Calculated properties

r2SCAN+rVV10 predicts that CrTeS [P3m1] has an interband contribution to ε_2 at 3 eV of 8.3 and an interband contribution to ε_2 at 5 eV of 5.7.